Calculated properties

PBEsol against the same mixture relaxed again gives NiTi₂B₂ in Cmmm, No. 65 (compare: mixture) a ΔE vs. competing-phase mixture (PBEsol) of 22 meV per atom.